| Crystal | Symmetry | Method | Maximum polar LO phonon wavenumber [cm^-1] |
|---|---|---|---|
| InAl2N3 | Cmc21 | r²SCAN | 845 |